Calculated properties

When tetragonal In4PAs2Sb [P-4m2] is calculated with DFT (LDA), the conventional cell volume is 227.0 Å³ and the number of formula units Z is 1.